Formula & Symmetry & Functional & Average volume per atom [Å³/atom] \\
\hline
triclinic K2NpPuBr8 & P-1 & r2SCAN+U & 39.3 \\